Crystal, Symmetry, Method, Remark, Net moment per formula unit [μB]
Li2Nb3O6, P-31m, r2SCAN, -, 0.00
K2TlAsOS2, Cm, r2SCAN, -, 0.00
ScCoB4, Cmmm, r2SCAN, -, 0.00
K2UBrCl6, P1, r²SCAN+U, -, 1.0
CeCuAl3, I4mm, r2SCAN, -, 0.00
Ag2MnSnS4, I-42m, r2SCAN, -, 0.00
CoMnP, Pnma, WC, -, 2.93
KZrSe2F, P21/m, r²SCAN+rVV10, -, 0.00
Ce2ThPu3P6, C2/m, r2SCAN, -, 0.00
Ni2Te, P-3m1, LDA, -, 0.00
Os4GaSi3, P4/mmm, PBEsol, -, 0.00
t-LiMnO2, -, r2SCAN, -, 0.00
NbCuSi, P4/nmm, r2SCAN, -, 0.00
LiBePS4, I-4, r2SCAN, -, 0.00
Lu2CuB4O10, P21/c, r²SCAN+U, -, 1.00
La2CrGa6, Fm-3m, r2SCAN, not the ground state, 2.85
ErBiV2W2O12, P21, r²SCAN+U, 4f moments left out, 4.00
NaAl(SO4)2, C2/m, HSE06, -, 0.00
L12 Mn3Ge, Pm-3m, r2SCAN, -, 0.00
CoPtNi, P3m1, WC, another spin order may be lower, 2.66
Li2Te, P4/nmm, HSEsol, -, 0.00
YCoNi4, Cmmm, PBEsol, -, 2.79
AlSiTe, R-3m, HSE06+D3, -, 0.00
KSnAs, Pnma, r²SCAN+rVV10, -, 0.00